r²SCAN+rVV10 predicts that silver copper aluminum telluride (AgCuAl2Te4) [I-4, no. 82] has a vibrational entropy S_vib at T = 50 K of 56.0 J/(mol K), a vibrational entropy S_vib at T = 100 K of 132.0 J/(mol K), a vibrational entropy S_vib at T = 200 K of 240.8 J/(mol K), a vibrational entropy S_vib at T = 298 K of 313.6 J/(mol K), a vibrational entropy S_vib at T = 600 K of 448.8 J/(mol K) and a vibrational entropy S_vib at T = 1000 K of 549.6 J/(mol K).